We ran HSE06 hybrid DFT on Pb2 Se1 Te3 Zn2 (space group P-4m2, No. 115) and found that its lattice constant a is 4.435 Å, its lattice constant c is 14.24 Å, its density is 5.970 g/cm³ and its mean distance to the nearest neighbour is 2.790 Å.
We ran r²SCAN with HSE06 band edges on Mo substituting for vanadium in Ag1 O4 V1 Zn1 (space group I-4, No. 82) (remark: further charges may be stable) and found that its zero phonon line (hole capture at charge 0) is 2.85 eV, its relaxation energy (hole capture at charge 0) is 0.69 eV, its mean phonon energy (hole capture at charge 0) is 84 meV, its lower bound on the Huang Rhys factor (hole capture at charge 0) is 8.2, its classical barrier to nonradiative capture (hole capture at charge 0) is 1.68 eV and its emission peak if radiative (hole capture at charge 0) is 2.16 eV.
When B1 N5 Sc4 (space group P2_1/c, No. 14) is calculated with r2SCAN meta-GGA, the formation energy is -2.0 eV/atom.
When RbCaVS4 (space group P21/m) is calculated with r²SCAN+rVV10, the hole mass (along b) is 0.51 m_e, the hole mass (at 5° from a) is 2.2 m_e and the hole mass (at 5° from the normal to the ab plane) is 24 m_e.
We ran HSEsol on ThCr2Si2-type GdIr2Si2 ((001)-plane biaxial strain: +2%, cell clamped out of plane) and found that its calculated band gap is 0.0 eV.
When Ba2 Ga1 Zn1 (space group P2_1/m, No. 11) is calculated with r2SCAN meta-GGA, the states at the Fermi level is 0.71 per eV per atom.
When silver aluminum diselenide (space group P4_2/m, No. 84) is calculated with r²SCAN+rVV10, the mean Bader charge (Ag) is 0.29 e, the mean Bader charge (Al) is 2.23 e and the mean Bader charge (Se) is -1.26 e.
We ran r2SCAN meta-GGA on Au4 La2 Si3 Zn1 (space group P-4m2, No. 115) and found that its electrons per atom (filled shells, Zn 3d) is 10, its band centre from the Fermi level (filled shells, Zn 3d) is -7.61 eV, its electrons per atom (filled shells, Si 3p) is 3.1 and its band centre from the Fermi level (filled shells, Si 3p) is -3.51 eV.
We ran r²SCAN+rVV10 on Cs1 Pb1 Pu1 S3 (space group P2_1/m, No. 11) and found that its volume is 31 Å³/atom.
We ran r2SCAN meta-GGA on Ag3 In4 La2 Zn1 (space group P-4m2, No. 115) and found that its formation energy is -0.4 eV/atom.
We ran r2SCAN meta-GGA on Au1 Rh2 Ta2 (space group P4/mbm, No. 127) and found that its interband ε2 (0.5 eV) is 67, its interband ε2 (0.75 eV) is 43, its interband ε2 (1 eV) is 35, its interband ε2 (1.25 eV) is 29, its interband ε2 (1.5 eV) is 26 and its interband ε2 (2 eV) is 18.
We ran GGA-PBEsol on copper indium selenide (space group P-4m2, No. 115) and found that its lowest optical phonon at the zone centre (negative if imaginary) is 50.70 cm⁻¹, its mean lattice thermal conductivity at 300 K is 8.472 W/(m K), its lattice thermal conductivity across the c axis at 300 K is 8.799 W/(m K), its lattice thermal conductivity along the c axis at 300 K is 7.817 W/(m K) and its mean lattice thermal conductivity at 300 K with a single isotope of each element is 8.554 W/(m K). Experiment gives CuInSe2 (I-42d) a thermal conductivity of 0.086 W/(cm K) (273 K) and a thermal conductivity of 3.7 W/(m K) (298 K).